First-principles data

monoclinic Bi3La6As2Te (space group C2/m); r2SCAN+rVV10; g(E_F) 0.24 per eV per atom
hexagonal Sn2Al3RuLa3 (space group P-62m); r²SCAN; g(E_F) 0.44 per eV per atom
orthorhombic CuPt2Mg8 (space group Immm); r²SCAN; g(E_F) 0.34 per eV per atom
tetragonal PtCrTi2N (space group P4/mmm); r²SCAN; g(E_F) 0.52 per eV per atom
monoclinic CeK2CsBr8 (space group P2/m); r2SCAN+rVV10; g(E_F) 0.14 per eV per atom
orthorhombic AuNi2Ba2 (space group Immm); r²SCAN; g(E_F) 0.63 per eV per atom
tetragonal Ga3CuNi4 (space group P4/mmm); r²SCAN; g(E_F) 0.57 per eV per atom
orthorhombic GaLu3Se2 (space group Immm); r²SCAN; g(E_F) 0.18 per eV per atom
monoclinic RhMg8Ge2 (space group C2/m); r²SCAN; g(E_F) 0.21 per eV per atom
tetragonal Co5Fe3 (space group P4/mmm); r²SCAN; g(E_F) 0.76 per eV per atom
LaPt2Al4 (space group Pnma); r²SCAN; g(E_F) 0.35 per eV per atom
tetragonal AuNiTaTi (space group P4mm); r²SCAN; g(E_F) 0.48 per eV per atom